{"formula": "MgNiIr", "sg": "Imma", "xc": "r2SCAN", "elastic stiffness C11 [GPa]": 255, "elastic stiffness C12 [GPa]": 117, "elastic stiffness C13 [GPa]": 117, "elastic stiffness C22 [GPa]": 316, "elastic stiffness C23 [GPa]": 163, "elastic stiffness C33 [GPa]": 240}
{"formula": "Li2Y2FeS5", "sg": "I4/mmm", "xc": "r2SCAN", "formation energy [eV atom⁻¹]": -1.61}
{"formula": "Fe3Al", "sg": "P4/mmm", "xc": "r2SCAN", "site-projected magnetic moment of Al [μB]": -0.13}
{"formula": "GaAlSeS", "sg": "P3m1, no. 156", "xc": "TPSS", "average electron effective mass [mₑ]": 0.59}
{"formula": "antiperovskite Sc3InB", "sg": "Pm-3m, no. 221", "xc": "PBEsol", "B_0 [GPa]": 83}
{"formula": "Sr3TaAl2O9", "sg": "P-3m1", "case": "Ge substituting for Al, 1 in 6", "xc": "TM", "near-Fermi-level density of states (DOS, window half-width ≈ 0.4 eV) [states/eV per atom]": 0.302}
{"formula": "kotoite-type Mg3(BO3)2", "case": "fluorine atom occupying an oxygen lattice site (FO), Wyckoff position 8h (0.2, 0.7, 0.36)", "xc": "r2SCAN with HSE06 band edges", "no-phonon line energy for hole trapping by the defect in charge state -1 [eV]": 4.59, "d_FC (hole capture, initial charge state -1) [eV]": 1.90, "mean phonon energy ħω for hole capture at q = -1 [meV]": 108, "lower bound on the Huang–Rhys factor S for hole capture in charge state -1": 17.5, "classical hole capture barrier (q = -1) [eV]": 0.96, "emission peak energy for radiative hole capture in charge state -1 [eV]": 2.70}
{"formula": "ordered PbSe0.8Te0.2", "sg": "R3m, no. 160", "xc": "r2SCAN", "formation energy [eV atom⁻¹]": -0.46}
{"formula": "LiZnN", "sg": "F-43m, no. 216", "case": "p-type carriers", "xc": "r2SCAN+SOC", "remark": "The undoped crystal's own electrons and holes change the coefficient by 10 μV/K or more up to 10¹⁸ per cm³ at 900 K, and the second set's often at heavier doping and lower temperature too. Those values hang on the gap, and on giving electrons and holes the same relaxation time. r2SCAN usually makes a gap too narrow. HSE06 gives these bands a gap of 1.90 eV", "Seebeck coefficient at 300 K and a carrier concentration of 1e+18 cm⁻³ [μV K⁻¹]": 617, "Seebeck coefficient at 300 K and a carrier concentration of 1e+19 cm⁻³ [μV K⁻¹]": 419, "Seebeck coefficient at 300 K and a carrier concentration of 1e+20 cm⁻³ [μV K⁻¹]": 227, "Seebeck coefficient at 300 K and a carrier concentration of 1e+21 cm⁻³ [μV K⁻¹]": 75}
{"formula": "P63/mmc Ti(0001) on R-3m GeSb2Te4(0001)", "xc": "r2SCAN+rVV10", "shortest distance across the interface [Å]": 2.56}
{"formula": "La2RhGa2", "sg": "C2/m, no. 12", "xc": "r2SCAN", "interband ε_2 at 3 eV": 12, "interband ε_2 at 5 eV": 7.4}
{"formula": "NbMnFe", "sg": "Imma, no. 74", "xc": "r2SCAN", "V/N [Å^3/atom]": 12.7}
{"formula": "B7P3As2Sb2", "sg": "R3m", "xc": "PET-MAD-S 1.6 (machine-learned potential)", "V/N [Å^3/atom]": 14.0}
{"formula": "PbMn4S8", "sg": "R-3m, no. 166", "xc": "r2SCAN", "N(E_F) including spin-orbit coupling [per eV per atom]": 0.43}
{"formula": "Hg2SnSiP4", "sg": "I-4, no. 82", "xc": "PBEsol", "elastic stiffness c33 [GPa]": 101.5, "elastic stiffness c44 [GPa]": 47.87, "Hill-averaged Poisson ratio": 0.294, "v_L (polycrystal) [km/s]": 4.473, "S-wave velocity of the polycrystalline material [km/s]": 2.416, "θ_D from the mean sound velocity [K]": 282.6}
{"formula": "SrPtTeO6", "sg": "P312, no. 149", "xc": "r2SCAN", "remark": "signs depend on the cell's orientation", "electro-optic coefficient r22 [pm/V]": -0.44, "electro-optic coefficient r41 [pm/V]": -0.07}
{"formula": "Hf4Zr3C7", "sg": "Cm, no. 8", "case": "nitrogen atom occupying a carbon lattice site (NC) (site 4 of 7), 1 in every 21 substituted", "xc": "r2SCAN+D3(BJ)", "remark": "doubtful: it includes the strain energy of another functional's geometry", "substitution energy E_sub [eV]": -2.34}
{"formula": "Fe3GaSi2", "sg": "P6/mmm", "xc": "PBEsol", "elastic stiffness c33 [GPa]": 324.3, "elastic stiffness c44 [GPa]": 92.96, "largest normal-mode wavenumber at the simulation cell's Brillouin-zone center [cm-1]": 478.5, "largest on-site spin moment [μB]": 1.501, "Hill-averaged Poisson ratio": 0.255, "v_L (polycrystal) [km/s]": 7.144}
{"formula": "TiPdPtZn", "sg": "I-4m2, no. 119", "xc": "r2SCAN", "number of 3d electrons per zinc atom in filled states": 10, "zinc 3d band centre (filled states only, Fermi level at zero) [eV]": -7.82}
{"formula": "CaPt3O4", "sg": "Pm-3n, no. 223", "xc": "r2SCAN", "wavelength of the dip in R(λ) [nm]": 470, "reflectance at the dip [%]": 28}
{"formula": "BiGaIr2S6", "sg": "P21/m", "case": "Bi on Ir's site, site 2e at 0.46 0.25 0.35", "xc": "DD-RSH-CAM", "remark": "further charges may be stable", "charge-state transition level (1+/2+) referenced to the VBM [eV]": 0.32, "charge-state transition level (1+/2+) under the CBM [eV]": 1.43, "charge-state transition level (0/1+) referenced to the VBM [eV]": 0.62, "charge-state transition level (0/1+) under the CBM [eV]": 1.14}
{"formula": "BaC2O2N2", "sg": "R-3c", "xc": "r2SCAN", "average electron effective mass [mₑ]": 3.20}
{"formula": "Be2(BO3)(NO3)", "sg": "P1, no. 1", "xc": "HSE06", "calculated band gap E_g [eV]": 5.75}
{"formula": "Hf3Ti2TaN6", "sg": "P63/mmc", "xc": "r2SCAN", "formation energy [eV atom⁻¹]": -1.74}